DFT results

1. stannite CdCu₂GeTe₄, magnesium incorporated on the copper sublattice: r2SCAN+rVV10 with HSE06 band edges (0/+) donor level above the valence band 0.67 eV, (0/+) donor level below the conduction band 0.02 eV